DFT results

With r2SCAN+rVV10 shifted to the HSE06 gap, we obtain for Ba4Bi2O (space group I4/mmm, no. 139) a refractive index perpendicular to the c axis at 589 nm of 3.57 and a refractive index for 589 nm light polarised parallel to the c-axis of 4.32.
Calculations on CsPO2S (space group P-1, no. 2) with r2SCAN+rVV10 shifted to the HSE06 gap yield a refractive index at 589 nm in a direction 20° from the a axis of 1.71, an index of refraction at 589 nm almost perpendicular to the ab-plane of 1.77 and a refractive index for 589 nm light polarised at an angle of 8° to the b-axis of 1.78.
With r2SCAN+rVV10 shifted to the HSE06 gap, we obtain for C24H34O6 (space group C2) a refractive index for 589 nm light polarised parallel to the c-axis of 1.62, a refractive index n_b at 589 nm of 1.67 and a n(589 nm) for E ⊥ bc of 1.79.
With r2SCAN+rVV10 shifted to the HSE06 gap, we obtain for Cs2TcICl5 (space group I4mm, no. 107) a refractive index perpendicular to the c axis at 589 nm of 2.03 and a refractive index for 589 nm light polarised parallel to the c-axis of 2.21.
Calculations on Cs2NaIF6 (space group P-1, no. 2) with r2SCAN shifted to the HSE06 gap yield a n at 589 nm along the indicatrix axis 14° from the crystallographic c axis of 1.49, a refractive index for 589 nm light polarised at an angle of 11° to the b-axis of 1.65 and a refractive index at 589 nm in a direction 13° from the a axis of 1.65.
Calculations on Sr2InTiS5 (space group Cmc21, no. 36) with r2SCAN shifted to the HSE06 gap yield a refractive index at 589 nm for light polarized along a of 2.46, a refractive index n_b at 589 nm of 2.36 and a refractive index for 589 nm light polarised parallel to the c-axis of 2.34.
Calculations on Ni5Sb(PO4)6 (space group R3, no. 146) with r2SCAN+U shifted to the HSE06 gap yield a refractive index perpendicular to the c axis at 589 nm of 1.34 and a refractive index for 589 nm light polarised parallel to the c-axis of 1.93.
Calculations on KGdSe2 (space group R-3m, no. 166) with r2SCAN+rVV10 shifted to the HSE06 gap yield a refractive index perpendicular to the c axis at 589 nm of 2.52 and a refractive index for 589 nm light polarised parallel to the c-axis of 2.33.